| Crystal | Functional | Hole barrier from the first layer into the second [eV] | Theoretical first layer's gap [eV] | Theoretical second layer's gap [eV] |
|---|---|---|---|---|
| K₀.₅Ag₀.₅Ta₀.₂₅Nb₀.₇₅O₃/K₀.₅Ag₀.₅TaO₃ on KTaO₃(001) | a dielectric-dependent hybrid + SOC | 0.143 | 2.794 | 3.576 |